DFT results

Q: What does a dielectric-dependent hybrid + spin-orbit coupling give for PbHf0.25Ti0.75O3/NaNbO3 on NaNbO3(001) (remark: this method failed a lab check: barrier for electrons)?
A: The electron barrier from the first layer into the second is -0.182 eV.

Q: What does r²SCAN+U+rVV10 give for RbMoCl6 (C2/c)?
A: The effective density of valence states at 300 K is 7e+19 per cm³, the distance to the next valence band of its spin is 0.17 eV and the distance to the valence top of the other spin is 0.64 eV.

Task: estimate the r²SCAN with HSE06 band edges result for interstitial H in CsSi(P2O7)F (P21) (in the growth that favours it most).
Answer: formation energy with Fermi level at valence band top (charge +1) -1.40 eV, formation energy with Fermi level at valence band top (charge 0) 3.42 eV and formation energy with Fermi level at valence band top (charge -1) 6.45 eV

Q: What does r²SCAN+rVV10 give for Ba5P2O2 (Fmmm)?
A: The mean Bader charge (Ba) is 1.36 e, the mean Bader charge (P) is -1.93 e and the mean Bader charge (O) is -1.47 e.

Task: estimate the DFT (r2SCAN) result for orthorhombic Ba$_2$Si$_5$N$_8$ (Pmn2$_1$, #31).
Answer: elastic constant (C44) 113 GPa, elastic constant (C55) 105 GPa and elastic constant (C66) 91.6 GPa

Q: What does r²SCAN+rVV10 with HSE06 band edges give for cubic PbS(111) with an InSe(0001) [P$\bar{6}$m2] overlayer?
A: The valence offset (film less substrate) is -1.05 eV.

Task: estimate the TM result for trigonal Y$_2$Pt$_3$NiAl$_2$ (P3m1, #156).
Answer: calculated band gap 0.00 eV

Task: estimate the r²SCAN+rVV10 result for tetragonal AgPbOBr (P4/nmm, #129).
Answer: energy above hull 86 meV/atom, cohesive energy 3.43 eV/atom, density 6.46 g/cm³ and formation energy with spin-orbit coupling -0.716 eV/atom

Q: What does r²SCAN+rVV10 give for orthorhombic Sc$_2$BiTe (Pbcm, #57) (remark: metallic, and in good metals electrons carry most of the heat)?
A: The bulk over shear modulus is 1.65, the longitudinal sound speed is 4.24 km/s, the transverse sound speed is 2.46 km/s, the mean sound speed is 2.73 km/s, the Debye temperature is 273 K and the minimum lattice thermal conductivity is 0.57 W/(m K).

Q: What does r²SCAN+rVV10 give for C6H10N4O4 (P-1)?
A: The mean Bader charge (C) is 0.96 e, the mean Bader charge (H) is 0.27 e, the mean Bader charge (O) is -1.06 e and the mean Bader charge (N) is -1.06 e.

Q: What does DFT (r2SCAN) give for orthorhombic Ca$_2$RhCuGa (Imm2, #44)?
A: The elastic constant (C11) is 126 GPa, the elastic constant (C12) is 41.8 GPa, the elastic constant (C13) is 59.8 GPa, the elastic constant (C22) is 88.9 GPa, the elastic constant (C23) is 35.4 GPa and the elastic constant (C33) is 122 GPa.

Q: What does DFT (PBEsol) give for rhombohedral AlB$_4$P$_5$ (R3m, #160)?
A: The lowest optical phonon at the zone centre (negative if imaginary) is 89.52 cm⁻¹.

Q: What does DFT (r2SCAN) give for orthorhombic RuRhCo$_6$ (Pmm2, #25) (under biaxial strain of +1% in the (001) plane)?
A: The magnetic moment is 1.44 μB/atom.

Q: What does r²SCAN and r²SCAN+rVV10 give for hexagonal (H$_3$O)In(HPO$_3$)$_2$ (P6$_3$mc, #186)?
A: The refractive indices for light polarised (across c) is 1.639 and the refractive indices for light polarised (along c) is 1.540.

Task: estimate the r²SCAN+rVV10 result for amorphous Sn65In25Ga10 oxide (remark: a learned potential made the glass).
Answer: density 6.60 g/cm³

Q: What does DFT (r2SCAN) give for AuGaAl (R-3m)?
A: The density is 8.88 g/cm³, the cohesive energy is 3.62 eV/atom and the states at Fermi level is 0.281 per eV per atom.

Task: estimate the r²SCAN+D3(BJ)-ATM result for SrCaMo2O8 (I-4).
Answer: volume 13.7 Å³/atom

Task: estimate the DFT (r2SCAN) result for orthorhombic Pt$_5$ZnAl$_2$ (Cmmm, #65).
Answer: mean Bader basin volume (Pt) 19.1 Å³, mean Bader basin volume (Zn) 9.9 Å³ and mean Bader basin volume (Al) 5.2 Å³

Q: What does rVV10 give for W2MoS6 (Cm) (+2.4% biaxial strain in the (001) plane)?
A: The lowest optical phonon at the zone centre (negative if imaginary) is 104.8 cm⁻¹.

Task: estimate the r²SCAN+U result for Li5Ni3Ti2O10 (P-1).
Answer: Curie Weiss temperature 98 K

Q: What does r²SCAN+rVV10 give for monoclinic Si$_2$TeS$_2$ (Cc, #9)?
A: The formation energy is -0.17 eV/atom.

Task: estimate the DFT (r2SCAN) result for hexagonal Ti$_6$ZnSb$_2$ (P$\bar{6}$2m, #189).
Answer: shear modulus 64.1 GPa, Young's modulus 164 GPa, Poisson ratio 0.28, density 6.13 g/cm³, hydrostatic bulk modulus 120 GPa and universal anisotropy index 0.20

Task: estimate the r²SCAN+rVV10 result for orthorhombic LaAsTe(210) surface (Pnma, #62).
Answer: surface energy 0.84 J/m2

Q: What does DFT (r2SCAN) give for tetragonal Ba$_2$Pd$_3$AuGa$_4$ (P$\bar{4}$m2, #115)?
A: The plasma frequency is 4.18 eV, the rms Fermi velocity is 5.24 ×10⁵ m/s, the resistivity times mean free path is 15.5 ×10⁻¹⁶ Ω m², the lowest plasma frequency is 2.91 eV, the highest plasma frequency is 4.69 eV and the resistivity times mean free path along best axis is 12.1 ×10⁻¹⁶ Ω m².